DFT results

Q: What does r2SCAN+rVV10 give for I41md TaP(101) on Cm B4C(010)?
A: The shortest distance across the interface is 1.82 angstrom and the interface dipole potential step ΔV is 0.42 eV.